DFT results

r2SCAN run on orthorhombic N3 O1 Ti8 [Cmmm] finished: cell volume V (24 atoms) = 294.0 Å³, volume per atom = 12.25 Å³
PET-OMAD-S (machine-learned potential) run on monoclinic Al6 As4 P1 Sb1 [Cm] finished: cell volume V (24 atoms) = 561.2 Å³
PET-MAD-S 1.6 (machine-learned potential) run on monoclinic S1 Sb4 Se5 [C2/m] finished: cell volume V = 576.1 Å³, number of formula units Z = 2
optB88-vdW run on monoclinic tantalum molybdenum sulfide (TaMoS₄) [Pm] finished: cell volume V (6 atoms) = 113.9 Å³, volume per atom = 18.99 Å³